DFT results

InNZr<sub>2</sub> MAX phase by r²SCAN (remark: metallic, and in good metals electrons carry most of the heat) => electronic thermal conductivity from the Wiedemann–Franz law at 300 K 23 W/m·K, B/G 1.66, longitudinal speed of sound 5.90 km/s, transverse speed of sound 3.42 km/s, average elastic wave velocity v<sub>m</sub> 3.79 km/s, θ<sub>D</sub> 435 K, minimal lattice thermal conductivity (k<sub>min</sub>) 1.1 W/m·K
orthorhombic calcium lanthanum silver silicide (CaLaAgSi<sub>3</sub>) [Fmmm, No. 69] by r²SCAN (remark: metallic, and in good metals electrons carry most of the heat) => electronic thermal conductivity from the Wiedemann–Franz law at 300 K 12 W/m·K, B/G 1.56, longitudinal speed of sound 5.58 km/s, transverse speed of sound 3.28 km/s, average elastic wave velocity v<sub>m</sub> 3.64 km/s, θ<sub>D</sub> 386 K, minimal lattice thermal conductivity (k<sub>min</sub>) 0.86 W/m·K
tetragonal Ag<sub>3</sub>S<sub>4</sub>Si [I-42m, No. 121] by r²SCAN (remark: metallic, and in good metals electrons carry most of the heat) => electronic thermal conductivity from the Wiedemann–Franz law at 300 K 3.4 W/m·K, B/G 4.80, longitudinal speed of sound 4.21 km/s, transverse speed of sound 1.70 km/s, average elastic wave velocity v<sub>m</sub> 1.92 km/s, θ<sub>D</sub> 205 K, minimal lattice thermal conductivity (k<sub>min</sub>) 0.54 W/m·K
EuAg4In8 [I4/mmm] by r²SCAN (remark: metallic, and in good metals electrons carry most of the heat) => carrier thermal conductivity LσT at 300 K calculated with PBEsol 28 W/m·K, B/G 3.13, longitudinal speed of sound 3.18 km/s, transverse speed of sound 1.51 km/s, average elastic wave velocity v<sub>m</sub> 1.69 km/s, θ<sub>D</sub> 178 K, minimal lattice thermal conductivity (k<sub>min</sub>) 0.43 W/m·K